Simulation summary

Formula	Symmetry	System	Functional	Tensile surface stress τ averaged over in-plane directions [N/m]
MoSi (molybdenum silicide)	P4/nmm	(001) surface, Si-terminated, with Mo beneath	r²SCAN	0.2
SrMnGe (strontium manganese germanide)	P4/nmm	(001) surface, Sr-terminated, with Ge beneath	r²SCAN	1.1